MoTe₂(001) (P2₁/m)/Zn₂SnO₄(101) (Imma) [spinel (111)] contact
functional: r2SCAN+rVV10 with HSE06 band edges
remark: this method failed a lab check: a barrier's change between two metals on one substrate
Schottky barrier height for electrons: 1.75 eV
Schottky barrier height for holes: 1.07 eV

Au(110) (Fm3̄m)/Y₃Al₅O₁₂(110) (Ia3̄d) contact
functional: r2SCAN+rVV10 with HSE06 band edges
remark: this method failed a lab check: a barrier's change between two metals on one substrate
Schottky barrier height for electrons: 3.33 eV
Schottky barrier height for holes: 2.91 eV

Pt₂B(101̄0) (P6₃/mmc)/CuGaSe₂(103) (I4̄2d) contact
functional: r2SCAN+rVV10 with HSE06 band edges
remark: this method failed a lab check: a barrier's change between two metals on one substrate
Schottky barrier height for electrons: 0.69 eV
Schottky barrier height for holes: 0.67 eV

IrO₂(101) (P4₂/mnm)/As₂S₃(010) (P2₁/c) contact
functional: r2SCAN+rVV10 with HSE06 band edges
remark: this method failed a lab check: a barrier's change between two metals on one substrate
Schottky barrier height for electrons: 1.32 eV
Schottky barrier height for holes: 1.39 eV

Ga(010) contact to 1L-GeSe
functional: r2SCAN+rVV10 with HSE06 band edges
remark: the sheet didn't stay whole; this method failed a lab check: a barrier's change between two contacts, against spectra
Schottky barrier height for electrons: 0.971 eV
Schottky barrier height for holes: 0.899 eV

ZrIr₃/SiGe(001) metal-semiconductor junction
functional: r2SCAN with HSE06 band edges
remark: this method failed its lab check
Schottky barrier height for electrons: 0.62 eV
Schottky barrier height for holes: 0.42 eV

I4/mmm HfH2(101) on I4/mcm KInTe2(100)
functional: r2SCAN+rVV10 with HSE06 band edges
remark: this method failed a lab check: a barrier's change between two metals on one substrate
Schottky barrier height for electrons: -0.05 eV
Schottky barrier height for holes: 1.66 eV

I4/mmm VNi3(001) on F-43m AlAs(100)
functional: r2SCAN+rVV10 with HSE06 band edges
remark: this method failed a lab check: a barrier's change between two metals on one substrate
Schottky barrier height for electrons: 1.31 eV
Schottky barrier height for holes: 0.666 eV

Au₃In/InGaAs₂(001) metal-semiconductor junction
functional: r2SCAN with HSE06 band edges
remark: this method failed its lab check
Schottky barrier height for electrons: 0.00 eV
Schottky barrier height for holes: 0.52 eV

Yb/GaP(110) metal-semiconductor junction
functional: r2SCAN with HSE06 band edges
remark: this method failed a lab check: a barrier's change between two contacts on one III–V crystal; this method failed a lab check: a barrier's change between two nitrides or other such compounds on Si or Ge
Schottky barrier height for electrons: 1.07 eV
Schottky barrier height for holes: 1.17 eV

PtAl₂/ZnO(0001) metal-semiconductor junction
functional: r2SCAN with HSE06 band edges
remark: this method failed its lab check
Schottky barrier height for electrons: -1.27 eV
Schottky barrier height for holes: 3.77 eV

Ta₂Si/Si(111) metal-semiconductor junction
functional: r2SCAN with HSE06 band edges
Schottky barrier height for electrons: 0.521 eV
Schottky barrier height for holes: 0.598 eV